formula; symmetry; theory; result
orthorhombic Mg6Ga5Sn; Immm; r²SCAN; "unscreened plasma energy of free electrons 9.28 eV; least unscreened plasma energy over polarisations 8.50 eV; lowest plasmon 13.17 eV; plasmonic quality −ε1/ε2 at 633 nm 0.33; sunlight absorbed by an opaque piece 17 %; daylight through a 10 nm film 16 %"
cubic Ta6GaSb; Pm-3; r²SCAN; "unscreened plasma energy of free electrons 3.91 eV; lowest plasmon 20.03 eV; sunlight absorbed by an opaque piece 43 %; daylight through a 10 nm film 18 %; mean interband ε2 from 800 to 2500 nm 32"
orthorhombic Ca3AgIn; Cmcm; r²SCAN; "unscreened plasma energy of free electrons 4.03 eV; least unscreened plasma energy over polarisations 3.32 eV; lowest plasmon 10.11 eV; plasmonic quality −ε1/ε2 at 633 nm 1.6; sunlight absorbed by an opaque piece 33 %; daylight through a 10 nm film 61 %"
orthorhombic ScZnIn2; Ama2; r²SCAN; "unscreened plasma energy of free electrons 4.34 eV; lowest plasmon 12.46 eV; plasmonic quality −ε1/ε2 at 633 nm 0.28; sunlight absorbed by an opaque piece 35 %; daylight through a 10 nm film 17 %; width of hyperbolic range 0.00 eV"